Calculations on hexagonal tin monocarbide (SnC) (P6₃mc, #186) with r²SCAN yield a conventional cell volume of 193.2 Å³, a number of formula units Z of 6 and a volume per atom of 16.10 Å³. Calculations on monoclinic Ca₃H₂CO₄ (C2, #5) with r²SCAN yield a unit-cell volume of 216.2 Å³ and a number of formula units Z of 2. Calculations on tetragonal dysprosium orthovanadate (DyVO₄) (I4₁/amd, #141) with r²SCAN yield a cell volume V of 318.0 Å³ and a number of formula units Z of 4. Calculations on chalcopyrite AlGaAs₂ with r²SCAN yield a cell volume of 366.8 Å³ and a number of formula units Z of 4. Calculations on LiTaO2 (P63/mmc) with r²SCAN yield a conventional cell volume (8 atoms) of 75.84 Å³ and a volume per atom of 9.480 Å³. With r²SCAN+rVV10, we obtain for diamond cubic Si (Fd-3m) a unit cell volume of 160.2 Å³ and a number of atoms in the cell of 8. Calculations on tetragonal Zr₂Ge (I4/mcm, #140) with mBEEF yield a cell volume of 236.8 Å³ and a number of formula units Z of 4. With SevenNet-l3i5 (machine-learned potential), we obtain for cubic MoTiPb₂O₆ (Fm-3m, #225) a unit cell volume (40 atoms) of 521.5 Å³. Calculations on monoclinic NbOCl₂Br (C2/m, #12) with rVV10 yield a unit-cell volume (20 atoms) of 478.8 Å³. Calculations on tetragonal AlMg₃Pd₄ (I4/mmm, #139) with PET-OMat-S (machine-learned potential) yield a cell volume V (16 atoms) of 251.3 Å³. With PET-OMAD-S (machine-learned potential), we obtain for tetragonal TlCs₂Cl₅ (I4mm, #107) a unit cell volume of 569.4 Å³ and a number of atoms in the cell of 16. Calculations on PtNiSi2 (Pmn21) with PET-OMat-S (machine-learned potential) yield a volume of the unit cell (8 atoms) of 110.6 Å³ and a volume per atom of 13.83 Å³. Calculations on trigonal Cd₂PdB₂F₁₄ (P-3, #147) with r²SCAN+rVV10 yield a cell volume V of 228.0 Å³, a number of atoms in the cell of 19 and a volume per atom of 12.00 Å³. With PET-OMat-S (machine-learned potential), we obtain for monoclinic NiFe₂OsB₄ (Pm, #6) a volume of the unit cell of 68.59 Å³ and a number of formula units Z of 1. Calculations on Ni3Al2AgCu9 (Cm) with r²SCAN yield a unit cell volume of 360.4 Å³, a number of atoms in the cell of 30 and a volume per atom of 12.01 Å³. Calculations on orthorhombic PtSnS₂Te₂ (Imm2, #44) with GGA-PBEsol yield a volume of the conventional unit cell (24 atoms) of 615.6 Å³. Calculations on thortveitite (scandium pyrosilicate) (C2/m, #12) with rigid-ion Morse (force field) yield a volume of the unit cell of 256.5 Å³ and a number of formula units Z of 2. With HSE06, we obtain for rhombohedral SnInAg₂Sb₂ (R3m, #160) a volume of the conventional unit cell (hexagonal axes, 18 atoms) of 464.6 Å³. Calculations on trigonal HgMnMg₂Te₄ (P3m1, #156) with r²SCAN (remark: not the ground state) yield a unit cell volume of 270.5 Å³, a number of formula units Z of 1 and a volume per atom of 33.81 Å³. Calculations on Ni6Ga8Al (R-3) with r²SCAN yield a unit cell volume (hexagonal axes) of 610.0 Å³ and a number of atoms in the cell of 45. Calculations on cubic Ba₂Ge (Fm-3m, #225) with r²SCAN yield a volume of the conventional unit cell (Z = 4) of 515.5 Å³. With r²SCAN+U, we obtain for Fe2O3 (C2) a volume of the conventional unit cell (Z = 8) of 436.4 Å³. With GGA-PBEsol, we obtain for ilmenite-type NiMnO₃ (R-3, #148) a unit cell volume (hexagonal axes, Z = 6) of 272.9 Å³. Calculations on cubic ZrOTe (P2₁3, #198) with MACE-MPA-0 (machine-learned potential) yield a volume of the unit cell of 213.9 Å³ and a number of atoms in the cell of 12.